First-principles data

| Formula | Space group | System | Theory | Remark | Total magnetic moment per atom [μB per atom] | observed |
|---|---|---|---|---|---|---|
| TlPbF3 (thallium lead fluoride) | Pnma | - | r²SCAN+rVV10 | - | 0.00 | - |
| Li2Fe2Mo3O12 | Pbcn | - | r²SCAN+U | - | 0.00 | - |
| Tl2LaCeSe4 (thallium lanthanum cerium selenide) | P2/m | - | r²SCAN+rVV10 | - | 0.12 | - |
| Sr2ZnSeO6 | P63/mmc | - | DFT (r2SCAN) | - | 0.00 | - |
| intermetallic Cr3Pt5 | P4/mmm | cell parameters taken from V3Pt5 | hybrid DFT (HSE06) | - | 1.28 | - |
| BiNiIO6 | P-31c | - | DFT (r2SCAN) | - | 0.00 | - |
| HfTaV2Ge2 (hafnium tantalum vanadium germanide) | P4mm | - | DFT (r2SCAN) | - | 0.00 | - |
| Sc3VO4Br4 | Fmm2 | under 3 GPa | rev-vdW-DF2+U | - | 0.17 | - |
| WAlGe (tungsten aluminum germanide) | P3212 | - | DFT (r2SCAN) | - | 0.00 | - |
| FrMn2O4 (francium manganese oxide) | P-1 | - | r²SCAN+U | - | 0.00 | - |
| intermetallic MgMoCo | P4/nmm | - | DFT (r2SCAN) | - | 0.57 | - |
| NbSeF2 | Immm | - | r²SCAN+rVV10 | - | 0.00 | - |
| CaMnO3 (calcium manganese oxide) | P6322 | - | r²SCAN+U | - | 0.00 | - |
| LiRu7N (lithium ruthenium nitride) | Imm2 | - | DFT (r2SCAN) | - | 0.00 | - |
| PNF2 | Cmc21 | - | r²SCAN+rVV10 | - | 0.00 | - |
| FeV2O4 (iron vanadium oxide) | C2/c | - | r²SCAN+U | - | 0.00 | FeV2O4 (spinel, Fd-3m): saturation moment per atom = 0.279 μB |
| CsMnSb | P4/nmm | - | r²SCAN+rVV10 | - | 0.00 | - |
| BaSr2Zn2Ge2 (barium strontium zinc germanide) | R-3m | - | r²SCAN+rVV10 | - | 0.04 | - |
| intermetallic RuCo4 | I4/m | - | DFT (LDA) | - | 0.70 | - |
| NbW8 | I4/mmm | - | DFT (r2SCAN) | - | 0.00 | - |
| LuWO4 (lutetium tungsten oxide) | I41/a | - | r²SCAN+U | - | 0.00 | - |
| NiIBr4 | C2/c | - | r²SCAN+U+rVV10 | - | 0.17 | - |
| Sc4GaN5 | I4/m | - | DFT (r2SCAN) | - | 0.00 | - |
| Zn3Be9PoSe11 | P3m1 | - | r²SCANh | - | 0.00 | - |
| intermetallic FePtCu2 | I-4m2 | - | vdW-DF-C09 | - | 0.84 | - |
| LaFeF6 (lanthanum iron fluoride) | Fm-3m | -0.8% isotropic strain within the (110) plane | SCAN | - | 0.62 | - |
| MnAu2Ag6 | P-1 | - | v2-sregTM | - | 0.47 | - |
| (11-20) Fe surface | P6/mmm | 3.8 Å thick film | DFT (PBEsol) | - | 2.60 | - |
| K3Bi3SnS8 | R-3m | - | r²SCAN+rVV10 | - | 0.00 | - |
| ZnAlPS | R3m | - | DFT (r2SCAN) | - | 0.00 | - |
| Li6Co5(P2O7)4 | P-1 | - | r²SCAN+U | the magnetic order is undecided | 0.06 | - |
| C10H6CuN4NiS4 | P42/mmc | - | r²SCAN+rVV10 | - | 0.00 | - |